Computed values

With r2SCAN + spin-orbit coupling, we obtain for holes in CdGeAsP (I212121) (remark: The undoped crystal's own electrons and holes change the coefficient by 10 μV/K or more up to 10¹⁸ per cm³ at 900 K, and the second set's often at heavier doping and lower temperature too. Those values hang on the gap, and on giving electrons and holes the same relaxation time. r2SCAN usually makes a gap too narrow. HSE06 gives these bands a gap of 1.07 eV) a Seebeck coefficient at 300 K (doping 1e+18 per cm³) of 368 μV/K, a Seebeck coefficient at 300 K (doping 1e+19 per cm³) of 205 μV/K, a Seebeck coefficient at 300 K (doping 1e+20 per cm³) of 107 μV/K and a Seebeck coefficient at 300 K (doping 1e+21 per cm³) of 46 μV/K.

With HSE06 hybrid DFT, we obtain for Ba2 In1 La1 Se5 (Cmc21, no. 36) an electronic permittivity of 5.98, a refractive index of 2.45, a birefringence of 0.091, a reflectance below the gap of 0.176 and an electronic polarisability of 41.4 Å³ per formula unit.

With HSE06 hybrid DFT, we obtain for Ni1 Zn2 (P-3m1, no. 164) a lowest optical phonon at the zone centre (negative if imaginary) of 90.20 cm⁻¹.

With r2SCAN+rVV10, we obtain for RbPuTeBr2 (Cmcm) a nearest neighbours (Pu–Br) of 2.84 Å, a nearest neighbours (Pu–Te) of 3.16 Å and a nearest neighbours (Rb–Br) of 3.38 Å.

With r2SCAN meta-GGA, we obtain for Ag1 O4 Se1 (C2/c, no. 15) an energy of formation of -0.48 eV per atom.

Calculations on B1 Se5 Y6 (C2/m, no. 12) with r2SCAN meta-GGA yield a mean Bader basin volume (Y) of 16.0 Å³, a mean Bader basin volume (B) of 26.2 Å³ and a mean Bader basin volume (Se) of 31.8 Å³.

Calculations on Ac3 Np1 Rb4 Te8 (R-3m, no. 166) with r2SCAN+rVV10 yield a mean Bader charge (Rb) of 0.79 e, a mean Bader charge (Ac) of 1.92 e, a mean Bader charge (Np) of 1.72 e and a mean Bader charge (Te) of -1.33 e.

Calculations on Ca6 Fe5 Ge5 O24 (I41/a, no. 88) with r2SCAN+U yield a bulk modulus of 138 GPa.